r2SCAN meta-GGA run on Al2ZnS4 (space group P1, #1) finished: formation enthalpy = -1.08 eV per atom
r2SCAN meta-GGA run on TcWSiP (space group Pmm2, #25) finished: formation enthalpy = -0.42 eV per atom